Computed values

Compound & System & Method & Remark & Formation energy at the VBM for charge state 0 [eV] & Formation energy at the VBM for charge state -1 [eV] \\
\hline
β-BaCu4S3 & K at the Ba position (K_Ba), at the chemical potential limit most favorable to the defect & r²SCAN with HSE06 band edges & The perfect crystal gains by a distortion that a defect or a carrier set off in another calculation, so it is probably unstable at 0 K, and these numbers are for the undistorted form & 0.36 & 0.38 \\